DFT results

HSEsol run on PbMg16Cd7Te8Se16 in Pm, #6 finished: calculated band-gap energy = 1.96 eV